| Compound | Symmetry | Theory | Result |
|---|---|---|---|
| TiTa₅NiPt | Pmm2 | LDA | unit-cell volume 126.6 Å³; number of atoms in the cell 8; volume per atom 15.82 Å³ |
| black As | - | r2SCAN+D4 | unit-cell volume (8 atoms) 189.4 Å³; volume per atom 23.68 Å³ |
| Y₂HfP₃ | P3̄m1 | r2SCAN | unit-cell volume (Z = 1) 125.6 Å³ |
| TiTaMoAl | Cmm2 | PET-OMAD-S (machine-learned potential) | unit-cell volume (Z = 2) 128.4 Å³ |
| rocksalt HgTe | Fm3̄m | r2SCAN+rVV10 | unit-cell volume (Z = 4) 220.9 Å³ |
| GaAlNP | R3m | HSE06 | unit-cell volume (hexagonal axes) 185.5 Å³; number of atoms in the cell 12; volume per atom 15.46 Å³ |
| alpha-CsPbI₃ | Pm3̄m | PET-MAD-S 1.6 (machine-learned potential) | unit-cell volume (Z = 1) 255.7 Å³ |
| CuAu-ordered Ga₂PAs | - | PBE+D3 | unit-cell volume 87.90 Å³; number of formula units Z 1 |
| marcasite-type RuSb₂ | Pnnm | PBEsol | unit-cell volume (6 atoms) 126.0 Å³; volume per atom 21.00 Å³ |
| TaS₃ | C2/m | r2SCAN | unit-cell volume (Z = 12) 985.0 Å³ |
| B2O3 | I213 | r2SCAN+rVV10 | unit-cell volume 2546 Å³; number of formula units Z 12; volume per atom 42.44 Å³ |
| MgZr(SO4)3 | R3c | r2SCAN | unit-cell volume (hexagonal axes) 1490 Å³; number of formula units Z 6 |
| LuZrNO2 | Imma | PBEsol | unit-cell volume (Z = 4) 255.8 Å³ |
| Al2B2PAs3 | Cm | r2SCAN | unit-cell volume 280.2 Å³; number of formula units Z 2 |
| LiMnPd₁₄S₁₆ | Cm | r2SCAN | unit-cell volume (64 atoms) 1121 Å³ |
| Cs₄PdPtH₄ | Cmmm | r2SCAN+SOC | unit-cell volume (Z = 2) 533.0 Å³ |
| Ag₈Cu₈Hg₇MnGe₈S₃₂ | I4̄ | r2SCAN | unit-cell volume (128 atoms) 2726 Å³ |
| PSnF₇ | P1̄ | r2SCAN+rVV10+SOC | unit-cell volume 219.2 Å³; number of atoms in the cell 18; volume per atom 12.18 Å³ |
| Y₂TeS₂ | Immm | r2SCAN | unit-cell volume 302.8 Å³; number of formula units Z 2 |
| TaNb₂ | Cmmm | MS1 | unit-cell volume (Z = 4) 213.0 Å³; volume per atom 17.75 Å³ |
| β-quartz SiO₂ | - | SevenNet-0+D3(BJ) (machine-learned potential) | unit-cell volume 124.6 Å³; number of formula units Z 3 |
| LiNi2Si2 | Pbcm | r2SCAN | unit-cell volume 240.2 Å³; number of formula units Z 4 |
| HPO₂F₂ | Cmc2₁ | rev-vdW-DF2 | unit-cell volume 426.5 Å³; number of atoms in the cell 24 |
| LaCoNiP2 | I-4m2 | r2SCAN | unit-cell volume 161.3 Å³; number of atoms in the cell 10; volume per atom 16.13 Å³ |
| AuCdAs | P3m1 | r2SCAN+rVV10 | unit-cell volume 63.40 Å³; number of formula units Z 1 |
| HfTiZr2O2 | P1 | PBEsol | unit-cell volume (12 atoms) 175.4 Å³ |
| Ta₃CN₂ | R32 | LDA | unit-cell volume (hexagonal axes) 192.4 Å³; number of atoms in the cell 18 |
| MoW₂S₉ | Cmmm | PET-OMAD-S (machine-learned potential) | unit-cell volume 647.6 Å³; number of formula units Z 2 |
| Cd₃ZnS₃Se | Pm | HSE06 | unit-cell volume 198.6 Å³; number of atoms in the cell 8; volume per atom 24.82 Å³ |
| MnCrO4 | I-4 | r2SCAN+U | unit-cell volume 267.4 Å³; number of formula units Z 2 |
| NaZr2BiTe2 | R-3m | r2SCAN | unit-cell volume (hexagonal axes) 506.1 Å³; number of formula units Z 3 |
| MoSiO₅ | P2₁/c | r2SCAN+rVV10 | unit-cell volume (Z = 8) 732.5 Å³ |